DFT results

PET-OMat-S (machine-learned potential) gives ordered AuCl0.5Br0.5 in P3m1 a unit cell volume (12 atoms) of 330.9 Å³ and a volume per atom of 27.58 Å³.
PET-MAD-S 1.6 (machine-learned potential) predicts that Ra3SrTe4 in Cmmm has a unit cell volume of 726.2 Å³, a number of formula units Z of 2 and a volume per atom of 45.39 Å³.
PET-OMat-S (machine-learned potential) predicts that Cu2CdSnTeS3 in Cm has a unit cell volume (Z = 2) of 380.9 Å³.
DFT (r2SCAN) predicts that Ca6Tl5Sn in Cmmm has a volume of the conventional unit cell of 688.6 Å³, a number of atoms in the cell of 24 and a volume per atom of 28.69 Å³.